Calculated properties

When Ba7PtAu3 in Cm is calculated with r2SCAN, the E_above_hull is 66 meV/atom, the atomisation energy per atom is 3.33 eV per atom, the density of states at the Fermi level is 0.74 per eV per atom, the unrenormalized Sommerfeld coefficient γ0 is 19.0 mJ/(mol K²), the ρ_calc is 6.44 g cm⁻³ and the DFT+SOC formation energy is -0.572 eV per atom.
We ran r2SCAN on LaCr2C2 in I4/mmm and found that its E_above_hull is 88 meV/atom, its atomisation energy per atom is 5.35 eV per atom, its density of states at the Fermi level is 0.41 per eV per atom, its unrenormalized Sommerfeld coefficient γ0 is 4.85 mJ/(mol K²) and its ρ_calc is 6.72 g cm⁻³.
We ran r2SCAN on RhInBi in F-43m and found that its E_above_hull is 82 meV/atom, its atomisation energy per atom is 3.64 eV per atom, its density of states at the Fermi level is 0.41 per eV per atom, its unrenormalized Sommerfeld coefficient γ0 is 2.91 mJ/(mol K²), its ρ_calc is 10.36 g cm⁻³ and its DFT+SOC formation energy is -0.230 eV per atom.
When MgCo6As3P in Amm2 is calculated with r2SCAN, the E_above_hull is 78 meV/atom, the atomisation energy per atom is 4.08 eV per atom, the density of states at the Fermi level is 0.34 per eV per atom, the unrenormalized Sommerfeld coefficient γ0 is 8.7 mJ/(mol K²) and the ρ_calc is 7.68 g cm⁻³.
When Ba2PdAu3Ge4 in P-4m2 is calculated with r2SCAN, the E_above_hull is 22 meV/atom, the atomisation energy per atom is 3.96 eV per atom, the density of states at the Fermi level is 0.49 per eV per atom, the unrenormalized Sommerfeld coefficient γ0 is 11.6 mJ/(mol K²), the ρ_calc is 9.37 g cm⁻³ and the DFT+SOC formation energy is -0.575 eV per atom.
We ran r2SCAN on La2Rh2AuSi3 in Amm2 and found that its E_above_hull is 2 meV/atom, its atomisation energy per atom is 5.58 eV per atom, its density of states at the Fermi level is 0.52 per eV per atom, its unrenormalized Sommerfeld coefficient γ0 is 9.76 mJ/(mol K²), its ρ_calc is 8.15 g cm⁻³ and its DFT+SOC formation energy is -1.068 eV per atom.
When La5CoGe2 in Pbam is calculated with r2SCAN, the E_above_hull is 8 meV/atom, the atomisation energy per atom is 4.61 eV per atom, the density of states at the Fermi level is 0.57 per eV per atom, the unrenormalized Sommerfeld coefficient γ0 is 10.72 mJ/(mol K²) and the ρ_calc is 6.54 g cm⁻³.
When ScMg2Al in Pmmm is calculated with r2SCAN, the E_above_hull is 39 meV/atom, the atomisation energy per atom is 2.96 eV per atom, the density of states at the Fermi level is 0.43 per eV per atom, the unrenormalized Sommerfeld coefficient γ0 is 4.04 mJ/(mol K²) and the ρ_calc is 2.44 g cm⁻³.
We ran r2SCAN on RhPtZnIn in Pmmm and found that its E_above_hull is 39 meV/atom, its atomisation energy per atom is 4.28 eV per atom, its density of states at the Fermi level is 0.24 per eV per atom, its unrenormalized Sommerfeld coefficient γ0 is 2.28 mJ/(mol K²), its ρ_calc is 12.88 g cm⁻³ and its DFT+SOC formation energy is -0.517 eV per atom.
We ran r2SCAN on CaGaAl2 in Pnma and found that its E_above_hull is 21 meV/atom, its atomisation energy per atom is 3.39 eV per atom, its density of states at the Fermi level is 0.28 per eV per atom, its unrenormalized Sommerfeld coefficient γ0 is 2.60 mJ/(mol K²) and its ρ_calc is 3.12 g cm⁻³.
When MnCo3Al4 in P4/mmm is calculated with r2SCAN, the E_above_hull is 12 meV/atom, the atomisation energy per atom is 4.44 eV per atom, the density of states at the Fermi level is 0.32 per eV per atom, the unrenormalized Sommerfeld coefficient γ0 is 6.08 mJ/(mol K²) and the ρ_calc is 5.94 g cm⁻³.
We ran r2SCAN on BaAg2GeAs in I4mm and found that its E_above_hull is 62 meV/atom, its atomisation energy per atom is 3.41 eV per atom, its density of states at the Fermi level is 0.24 per eV per atom, its unrenormalized Sommerfeld coefficient γ0 is 2.85 mJ/(mol K²) and its ρ_calc is 7.15 g cm⁻³.
When HfNbPd in P4/nmm is calculated with r2SCAN, the E_above_hull is 15 meV/atom, the atomisation energy per atom is 6.07 eV per atom, the density of states at the Fermi level is 0.72 per eV per atom, the unrenormalized Sommerfeld coefficient γ0 is 5.10 mJ/(mol K²), the ρ_calc is 11.55 g cm⁻³ and the DFT+SOC formation energy is -0.444 eV per atom.
When Sc2Cu4As5 in I4/mmm is calculated with r2SCAN, the E_above_hull is 31 meV/atom, the atomisation energy per atom is 4.01 eV per atom, the density of states at the Fermi level is 0.33 per eV per atom, the unrenormalized Sommerfeld coefficient γ0 is 8.6 mJ/(mol K²) and the ρ_calc is 6.60 g cm⁻³.
When SrLaAl4 in F-43m is calculated with r2SCAN, the E_above_hull is 19 meV/atom, the atomisation energy per atom is 3.75 eV per atom, the density of states at the Fermi level is 0.52 per eV per atom, the unrenormalized Sommerfeld coefficient γ0 is 7.38 mJ/(mol K²) and the ρ_calc is 4.05 g cm⁻³.
When Mo2Ru5GaB2 in P4/mbm is calculated with r2SCAN, the E_above_hull is 0.0 meV/atom, the atomisation energy per atom is 6.13 eV per atom, the density of states at the Fermi level is 0.30 per eV per atom, the unrenormalized Sommerfeld coefficient γ0 is 7.0 mJ/(mol K²) and the ρ_calc is 10.57 g cm⁻³.
When Sc4GeSbTe2 in P2/m is calculated with r2SCAN, the E_above_hull is 15 meV/atom, the atomisation energy per atom is 4.61 eV per atom, the density of states at the Fermi level is 0.32 per eV per atom, the unrenormalized Sommerfeld coefficient γ0 is 6.00 mJ/(mol K²), the ρ_calc is 5.33 g cm⁻³ and the DFT+SOC formation energy is -1.218 eV per atom.
When Fe2CoRh9 in P4/mmm is calculated with r2SCAN, the E_above_hull is 25 meV/atom, the atomisation energy per atom is 5.31 eV per atom, the density of states at the Fermi level is 0.82 per eV per atom, the unrenormalized Sommerfeld coefficient γ0 is 23.2 mJ/(mol K²) and the ρ_calc is 11.32 g cm⁻³.
When LaV2Al20 in Fd-3m is calculated with r2SCAN, the E_above_hull is 0.0 meV/atom, the atomisation energy per atom is 3.92 eV per atom, the density of states at the Fermi level is 0.35 per eV per atom, the unrenormalized Sommerfeld coefficient γ0 is 18.9 mJ/(mol K²) and the ρ_calc is 3.41 g cm⁻³.
We ran r2SCAN on Sr3Ag2In9 in Immm and found that its E_above_hull is 2 meV/atom, its atomisation energy per atom is 2.77 eV per atom, its density of states at the Fermi level is 0.24 per eV per atom, its unrenormalized Sommerfeld coefficient γ0 is 7.8 mJ/(mol K²) and its ρ_calc is 6.78 g cm⁻³.
When Ta2VFe3 in R-3m is calculated with r2SCAN, the E_above_hull is 8 meV/atom, the atomisation energy per atom is 5.89 eV per atom, the density of states at the Fermi level is 0.76 per eV per atom, the unrenormalized Sommerfeld coefficient γ0 is 10.80 mJ/(mol K²), the ρ_calc is 11.73 g cm⁻³ and the DFT+SOC formation energy is -0.134 eV per atom.
We ran r2SCAN on Sr2Au5Ga3 in Ibam and found that its E_above_hull is 7 meV/atom, its atomisation energy per atom is 3.55 eV per atom, its density of states at the Fermi level is 0.38 per eV per atom, its unrenormalized Sommerfeld coefficient γ0 is 9.0 mJ/(mol K²), its ρ_calc is 10.5 g cm⁻³ and its DFT+SOC formation energy is -0.635 eV per atom.
When Ni2SnSe3 in P-3m1 is calculated with r2SCAN, the E_above_hull is 37 meV/atom, the atomisation energy per atom is 3.71 eV per atom, the density of states at the Fermi level is 0.35 per eV per atom, the unrenormalized Sommerfeld coefficient γ0 is 4.92 mJ/(mol K²), the ρ_calc is 6.79 g cm⁻³ and the DFT+SOC formation energy is -0.344 eV per atom.
When La3RuPd in P-1 is calculated with r2SCAN, the E_above_hull is 52 meV/atom, the atomisation energy per atom is 4.91 eV per atom, the density of states at the Fermi level is 0.78 per eV per atom, the unrenormalized Sommerfeld coefficient γ0 is 9.20 mJ/(mol K²) and the ρ_calc is 7.25 g cm⁻³.